{"formula": "intermetallic Ta₂WTi", "sg": "Fm-3m", "xc": "PBEsol", "electron-phonon coupling constant λ": 0.956, "electrons' mean free path at 300 K [nm]": 2.600}
{"formula": "molybdenum diphosphide", "sg": "Cmc2₁", "case": "applied [001]–[010] shear of +6.75%", "xc": "PBEsol", "remark": "doubtful", "electron-phonon coupling constant λ": 0.181, "electrons' mean free path at 300 K [nm]": 15.20}
{"formula": "intermetallic V₆PtMg", "sg": "Pm-3", "xc": "r2SCAN", "remark": "doubtful", "electron-phonon coupling constant λ": 0.969, "electrons' mean free path at 300 K [nm]": 1.054}
{"formula": "intermetallic Y₂Ir₂Zn", "sg": "Immm", "xc": "r2SCAN", "electron-phonon coupling constant λ": 0.441, "electrons' mean free path at 300 K [nm]": 6.662}